DFT results

tetragonal RbNi14Cu7Zn5Te2 in #99
functional: DFT-r2SCAN
computed energy band gap: 0.00 eV

Ca2InRh3O8 in R3m
functional: DFT-r2SCAN
incompressibility: 156 GPa

tetragonal V8Rh in #139, -1.2% uniaxial strain along [001]
functional: DFT-HSE06
computed energy band gap: 0.00 eV

geikielite (MgTiO3) in #148, -1.2% uniaxial strain along [1-100]
functional: DFT-r2SCAN
lowest Γ-point phonon frequency excluding acoustic modes (imaginary reported as negative): 226.9 cm^-1
mean electronic dielectric constant ε_∞: 4.379
zero-frequency electronic refractive index (directional average): 2.093
observed: unstrained MgTiO3 (geikielite (hexagonal), R-3): refractive index 2.19 (mean index)

cubic YFe4Sb12 in #204
functional: DFT-r2SCAN
EFG tensor eigenvalue V_zz for Y: 0.00 ×10²¹ V/m²
EFG tensor eigenvalue V_zz for Fe: 5.42 ×10²¹ V/m²
(V_xx − V_yy)/V_zz at the Fe site: 0.00
EFG tensor eigenvalue V_zz for Sb: -17.7 ×10²¹ V/m²
(V_xx − V_yy)/V_zz at the Sb site: 0.46
size of the Sb NMR quadrupolar coupling C_Q: 233 MHz

orthorhombic RbLuFeO3 in #63
functional: r²SCAN+U
Bader partial charge averaged over Rb sites: 0.85 e
Bader partial charge averaged over Lu sites: 2.12 e
Bader partial charge averaged over Fe sites: 1.25 e
Bader partial charge averaged over O sites: -1.41 e

tetragonal RbTlCaCl4 in #107
functional: r²SCAN+rVV10 shifted to the HSE06 gap
ordinary index n_o at 589 nm (E ⊥ c): 1.74
n (E ∥ c, λ = 589 nm): 1.77

hexagonal Mg3NiPd2In3 in #189
functional: DFT-r2SCAN
reflectivity at 450 nm: 56 %
reflectivity at 550 nm: 61 %
reflectivity at 633 nm: 70 %
reflectivity at 650 nm: 70 %

monoclinic Co4Si3 in #11
functional: DFT-r2SCAN
formation energy: -0.36 eV atom⁻¹

tetragonal LaPd8Cu4 in #139
functional: DFT-r2SCAN
EFG tensor eigenvalue V_zz for Cu: 2.39 ×10²¹ V/m²
(V_xx − V_yy)/V_zz at the Cu site: 0.20
size of the Cu NMR quadrupolar coupling C_Q: 12.7 MHz
frequency of the uppermost Cu NQR line: 6.38 MHz

monoclinic Ca2Zr5N8 in #12
functional: DFT-r2SCAN
computed smallest direct gap: 1.59 eV

ScZr2Zn in P4mm
functional: DFT-r2SCAN
hyperbolic bandwidth: 0.00 eV
absorptive part ε_2 of the interband dielectric function averaged from 800 to 2500 nm: 40